Simulation summary

crystal, space group, functional, result
Fe3Ni4V2, C2/m, DFT-r2SCAN, site moments (V) -1.32 μB
FeLa4Si, P-1, DFT-r2SCAN, site moments (Fe) 2.34 μB
CoFe6Pt5, Immm, DFT-r2SCAN, site moments (Co) 1.93 μB
MnPt9Sn2, P4/mmm, DFT-r2SCAN, site moments (Mn) 4.16 μB